DFT results

- VGe2 contact on diamond(111): r²SCAN with HSE06 band edges (remark: this method failed its lab check) electron barrier 3.82 eV, hole barrier 1.48 eV
- tetragonal Pd5InSi (No. 123): r²SCAN density 10.23 g/cm³, energy above competing phases -18 meV/atom, cohesive energy 4.55 eV/atom, states at Fermi level 0.27 per eV per atom
- CuTiS3 (Pnma): r²SCAN nearest neighbours (Cu–S) 2.23 Å, nearest neighbours (Ti–S) 2.36 Å
- trigonal Rb3K(CO3)2 (No. 164): r²SCAN energy above hull 3 meV/atom, cohesive energy 4.84 eV/atom, density 3.24 g/cm³
- A-type thulium oxyorthosilicate: r²SCAN shifted to the HSE06 gap refractive index at 589 nm (at 33° from a) 1.82, refractive index at 589 nm (along b) 1.83, refractive index at 589 nm (at 47° from c) 1.84
- In5GaF8 (I-4): r²SCAN refractive indices for light polarised (across c) 2.083, refractive indices for light polarised (along c) 2.072
- monoclinic hafnium molybdate (No. 15): r²SCAN hole mass (at 10° from a) 2.5 m_e, hole mass (along b) 4.1 m_e, hole mass (at 10° from the normal to the ab plane) 6.9 m_e
- Ir(100)/1L-HfS2 junction: r²SCAN+rVV10 (remark: the sheet didn't stay whole) unrelaxed work of separation 2.16 J/m², spacing 2.15 Å, work function of the contact 5.75 eV, change of vacuum level on adding the sheet -0.634 eV
- LiFeAs (P4/nmm): r²SCAN calculated band gap 0.0 eV
- rhombohedral Cs3Ag3Sb2 (No. 166): r²SCAN+rVV10 shifted to the HSE06 gap refractive index at 589 nm (across c) 3.38, refractive index at 589 nm (along c) 3.56
- rhombohedral hexalithium uranate (Li6UO6) (No. 166), +3% biaxial strain in the (0001) plane: GGA-PBEsol (remark: without LO-TO splitting) highest zone-center phonon frequency 688 cm⁻¹
- cubic Ni2ZnSi (No. 225): r²SCAN colour CIELAB (L*) 64, colour CIELAB (a*) 11, colour CIELAB (b*) -11, colour CIELAB (C*) 16
- cubic HfNiPdIn (No. 216): r²SCAN electrons per atom (filled shells, In 5s) 1.1, band centre from the Fermi level (filled shells, In 5s) -6.75 eV, electrons per atom (filled shells, In 5p) 2.6, band centre from the Fermi level (filled shells, In 5p) -3.31 eV
- tetragonal TmMn2Ge2 (No. 139): GGA-PBEsol volume 16 Å³ per atom
- monoclinic calcium dihydrogen diphosphate (CaH2P2O7) (No. 15), O_{i}: r²SCAN with HSE06 band edges zero phonon line (electron capture at charge -1) 4.62 eV, relaxation energy (electron capture at charge -1) 2.88 eV, mean phonon energy (electron capture at charge -1) 74 meV, emission peak if radiative (electron capture at charge -1) 1.74 eV, emission width at 300 K (electron capture at charge -1) 1.15 eV
- La2FeAgN (P4/mmm): r²SCAN + spin-orbit coupling orbital moments (spins along c, Fe) 0.060 μB